According to PBEsol, hcp elemental iron has a unit-cell volume of 19.58 Å³ and a number of atoms in the cell of 2.
According to optB86b-vdW, BaCaSn (space group #194) has a unit-cell volume of 213.9 Å³ and a number of formula units Z of 2.
At the SevenNet-l3i5 (machine-learned potential) level, SrLa2TiO6 (space group R32) shows a unit-cell volume (hexagonal axes, 30 atoms) of 528.6 Å³.
At the r²SCAN level, Ga₃NbZr₄ (space group #140) shows a unit-cell volume (32 atoms) of 615.8 Å³.
According to PET-OMAD-S (machine-learned potential), BiMgNa (space group #129) has a unit-cell volume (6 atoms) of 171.7 Å³.
At the r²SCAN level, Ga₂LiTe₄ (space group #164) shows a unit-cell volume (7 atoms) of 212.5 Å³.
At the PET-OMAD-S (machine-learned potential) level, pyrite-type SiO2 (space group Pa-3) shows a unit-cell volume of 88.41 Å³ and a number of atoms in the cell of 12.
According to r2SCAN+rVV10, actinium sesquioxide (Ac₂O₃) (space group #164) has a unit-cell volume (5 atoms) of 90.50 Å³.
At the PET-OMAD-S (machine-learned potential) level, PdRuSi₂ (space group #4) shows a unit-cell volume (8 atoms) of 104.7 Å³.
At the PBEsol level, hcp aluminium (space group #194) shows a unit-cell volume of 32.64 Å³ and a number of atoms in the cell of 2.
According to rVV10, Li2RuBr6 (space group P-31m) has a unit-cell volume of 224.2 Å³, a number of formula units Z of 1 and a volume per atom of 24.92 Å³.
According to PBEsol, Au₂BZr₄ (space group #227) has a unit-cell volume of 2068 Å³ and a number of formula units Z of 16.
According to r²SCAN, TiFe3Si2 (space group P-3m1) has a unit-cell volume of 65.28 Å³, a number of formula units Z of 1 and a volume per atom of 10.88 Å³.
At the r2SCAN+rVV10 level, KBaZn4As4 (space group P4/mmm) shows a unit-cell volume (Z = 1) of 226.7 Å³.
According to MS2, In₂Li₂Se₆Si (space group #9) has a unit-cell volume (Z = 4) of 1122 Å³.
According to r2SCAN+rVV10, monoclinic dibarium titanate has a unit-cell volume of 489.2 Å³ and a number of formula units Z of 4.